Zn4TeSe3 in #221
functional: DFT (r2SCAN)
volume: 20.0 Å³ per atom

Rb2VO2F3 in #62
functional: r²SCAN shifted to the HSE06 gap
refractive index at long wavelengths: 1.68
electronic permittivity: 2.83
refractive index at 589 nm: 1.71
birefringence at long wavelengths: 0.217
birefringence at 589 nm: 0.243
Abbe number: 34

Co2Ir in #8
functional: DFT (r2SCAN)
net moment: 1.44 μB per atom

Ag6ZnSn in #25
functional: phonons alone in r²SCAN, at 300 K
mean free path of electrons at 300 K: 11.2 nm